{"compound": "CsScVBr6", "space_group": "P312", "method": "r2SCAN+U+rVV10", "E_hull [meV per atom]": 54, "ρ [g cm⁻³]": 3.61}
{"compound": "Mg₃TiZn₈", "space_group": "P3m1", "method": "r2SCAN meta-GGA", "free-carrier plasma frequency [eV]": 2.63, "Fermi-surface rms average of vF [×10⁵ m/s]": 3.38, "electrical resistivity times electron MFP [×10⁻¹⁶ Ω m²]": 26.2, "ωp,min [eV]": 2.04, "largest principal plasma frequency [eV]": 2.88, "resistivity–mean free path product along the best axis [×10⁻¹⁶ Ω m²]": 22.3}
{"compound": "Tl₂PdF₄", "space_group": "I4/mmm", "method": "r2SCAN meta-GGA", "E_hull [meV per atom]": 26, "atomisation energy per atom [eV per atom]": 3.40, "ρ [g cm⁻³]": 7.77, "ΔEf with SOC [eV per atom]": -1.664}
{"compound": "V₄SiTe₈", "space_group": "F4̄3m", "method": "r2SCAN+rVV10", "formation enthalpy [eV per atom]": -0.44}
{"compound": "Cs₂LiNbS₄", "space_group": "P1̄", "method": "r2SCAN+rVV10", "E_hull [meV per atom]": 0.0, "atomisation energy per atom [eV per atom]": 4.26, "ρ [g cm⁻³]": 3.37}
{"compound": "SrCa₂Te₃", "space_group": "Immm", "method": "r2SCAN+rVV10", "B/G ratio": 1.55, "P-wave velocity VP [km s⁻¹]": 4.04, "shear-wave speed cs [km s⁻¹]": 2.38, "average elastic wave velocity vm [km s⁻¹]": 2.64, "Debye temperature TD [K]": 243, "amorphous limit of the lattice thermal conductivity [W/m·K]": 0.47}
{"compound": "Ag₂ZnSnTeS₃", "space_group": "Cm", "method": "r2SCAN+rVV10", "vibrational Helmholtz free energy at 50 K [meV per atom]": 28, "vibrational Helmholtz free energy at 100 K [meV per atom]": 22, "vibrational Helmholtz free energy at 200 K [meV per atom]": -3, "vibrational Helmholtz free energy at 298 K [meV per atom]": -38, "vibrational Helmholtz free energy at 600 K [meV per atom]": -190, "vibrational Helmholtz free energy at 1000 K [meV per atom]": -450}
{"compound": "Tl₂HfF₆", "space_group": "P3̄m1", "method": "r2SCAN meta-GGA", "electron effective mass m* [m₀]": 0.62}
{"compound": "LiSnP", "space_group": "R3̄m", "method": "r2SCAN meta-GGA", "formation enthalpy [eV per atom]": -0.40}
{"compound": "Ba₂Ag₂Au₁₅", "space_group": "R3̄m", "method": "r2SCAN meta-GGA", "density of states at the Fermi energy [per eV per atom]": 0.20}
{"compound": "NaLaCo4P4", "space_group": "P4/mmm", "method": "r2SCAN meta-GGA", "intensity reflection coefficient at 450 nm [%]": 45, "intensity reflection coefficient at 550 nm [%]": 48, "intensity reflection coefficient at 633 nm [%]": 48, "intensity reflection coefficient at 650 nm [%]": 48}
{"compound": "LaFe4B", "space_group": "P6/mmm", "method": "r2SCAN meta-GGA", "volume-specific absorption cross-section σ_abs/V of a small sphere in H₂O (400–700 nm) [μm²/μm³]": 14, "volume-specific absorption cross-section σ_abs/V of a small sphere in H₂O (700–1350 nm) [μm²/μm³]": 4.9}